AlNi4PdP in P4/mmm | r²SCAN+rVV10 | volume 12 Å³/atom
RhCo6 in C2/m | TM | net magnetic moment 1.6 μB/atom
amorphous B0.6Si0.4O1.24N0.31/4H-SiC interface | r²SCAN with hybrid band edges (remark: a learned potential made the glass) | hole barrier 1.829 eV
ruthenium aluminide (110)/tetragonal barium titanate (100) interface | r²SCAN+rVV10 (remark: this method failed a lab check: work of separation) | work of separation 1.94 J/m²
Ba2F5 in Ibam | r²SCAN | volume 17 Å³/atom
ordered Na0.5Li0.5BeSb in P-3m1 | AM05 (remark: without LO-TO splitting) | highest zone-center phonon frequency 480 cm-1
SnScMg2 in P4/mmm, P = 2 GPa | HISS | lowest optical phonon at the zone centre (negative if imaginary) 154.3 cm⁻¹
WNbTa2B4 in Amm2 | r²SCAN | permittivity at 633 nm (ε1) -1.3 | permittivity at 633 nm (ε2) 22
NiZr6Br15 in Im-3m | r²SCAN+rVV10 | plasma frequency 0.94 eV | rms Fermi velocity 1.48 ×10⁵ m/s | resistivity times mean free path 86.0 ×10⁻¹⁶ Ω m² | spin polarisation of current 99 %
ZrNCl in R-3m, neutral Cl vacancy, Cl-rich | r²SCAN+rVV10 | unrelaxed formation energy 4.41 eV
Bi2Sn2Te5 in P-3m1 | r²SCAN+rVV10 | highest phonon frequency 142 cm-1 | mean phonon frequency 81 cm-1 | Debye temperature of the mean phonon frequency 155 K | widest phonon gap 0 cm-1 | zero point energy 15.1 meV/atom | isochoric specific heat at 298 K 0.171 J/(g K)
RhNb2Si2 in P4/mbm | r²SCAN | field gradient Vzz (Nb) -4.17 ×10²¹ V/m² | field gradient's asymmetry (Nb) 0.25 | quadrupole coupling size (Nb) 32.3 MHz | highest NQR line (Nb) 5.35 MHz | field gradient Vzz (Rh) -5.93 ×10²¹ V/m² | field gradient's asymmetry (Rh) 0.00
ZrHf3CN3 in Pm-3m, (110) biaxial strain, ε∥ = +1.6%, ε⊥ = 0 | PET-OMat-S (machine-learned potential) | lowest optical phonon at the zone centre (negative if imaginary) 137.4 cm⁻¹
InPd4Fe in C2/m | r²SCAN | states at the Fermi level 0.53 per eV per atom
C24H12B2N4S4 in P-1 | r²SCAN+rVV10 | field gradient Vzz (B) 2.69 ×10²¹ V/m² | field gradient's asymmetry (B) 0.83 | quadrupole coupling size (B) 2.64 MHz | highest NQR line (B) 1.46 MHz
Ag3As in Pmmn | r²SCAN-L | density of states within about 0.2 eV of the Fermi level 0.223 states/eV per atom
SrSbF5 in Pbcm | r²SCAN | energy above hull 0.0 meV/atom | cohesive energy 4.52 eV/atom | density 4.67 g/cm³ | formation energy with spin-orbit coupling -3.261 eV/atom
LiNbO3-type ZnGeO3 in R3c, point defect Sm_Zn | r²SCAN with HSE06 band edges (remark: 4f levels left out) | transition level above valence band (+1/0) 3.67 eV | transition level below conduction band (+1/0) 0.01 eV
BiTeF in P63mc | rev-vdW-DF2 | calculated smallest direct gap 1.411 eV
amorphous Al2O3-B2O3-SiO2 (30.5 mol% SiO2 and 24.6 mol% B2O3, balance Al2O3) | r²SCAN+rVV10 (remark: a learned potential made the glass) | density 2.643 g/cm³ | Young's modulus 97.050 GPa | mean coordination of the cations 4.004 | mean bond length 1.678 Å | formation energy -2.938 eV/atom
Na5Gd4Si4O16F in I-4 | r²SCAN and HSE06 | electronic permittivity 2.92 | ionic permittivity 9.09 | refractive index 1.71 | birefringence 0.010 | reflectance below the gap 0.069 | electronic polarisability 34.7 Å³ per formula unit
Co3Fe4 in R-3m | r²SCAN | reflectance (450 nm) 52 % | reflectance (550 nm) 56 % | reflectance (633 nm) 59 % | reflectance (650 nm) 60 %
open-framework Si (Si24), shear strain of +1.12% between the [010] and [001] directions | spline MEAM (force field) | lowest optical phonon at the zone centre (negative if imaginary) 67.98 cm⁻¹
TaSr3LiO6 in R-3c, positive charge carriers (holes) | r²SCAN with spin–orbit coupling | Seebeck coefficient at 300 K (doping 1e+18 per cm³) 729 μV/K | Seebeck coefficient at 300 K (doping 1e+19 per cm³) 531 μV/K | Seebeck coefficient at 300 K (doping 1e+20 per cm³) 334 μV/K | Seebeck coefficient at 300 K (doping 1e+21 per cm³) 148 μV/K
HfS2 in R-3m, evaluated at temperature T = 600 K | r²SCAN+rVV10 | lattice thermal conductivity (a) 8.2 W/(m K) | lattice thermal conductivity (b) 8.2 W/(m K) | lattice thermal conductivity (c) 1.0 W/(m K)
defect chalcopyrite CdIn2Te4 in I-4 | r²SCAN+rVV10 | shear modulus 15 GPa | Young's modulus 38 GPa
LuCoC2 in Amm2, +2.25% shear strain between [001] and [010] | r²SCAN | lowest optical phonon at the zone centre (negative if imaginary) 172.1 cm⁻¹
IrNi4Fe in Cmmm | r²SCAN | log moment slope with log volume 0.53 | hydrostatic bulk modulus 230 GPa
InAgMgSe3 in Cm | PBEsol | formation energy -0.6 eV/atom
RhCoSrSi2 in I-4m2 | r²SCAN | elastic constant (C11) 220 GPa | elastic constant (C12) 80.1 GPa | elastic constant (C13) 51.9 GPa | elastic constant (C33) 75.3 GPa | elastic constant (C44) 81.1 GPa | elastic constant (C66) 102 GPa
BaYCuSe3 in Cmcm, K on Ba's site, in the growth that favours it most | r²SCAN+rVV10 with HSE06 band edges | formation energy with Fermi level in mid gap -0.38 eV
amorphous Si0.64N0.36 (mass density 2.281 g cm⁻³) | r²SCAN+rVV10 (remark: a learned potential made the glass) | pressure -5.0 GPa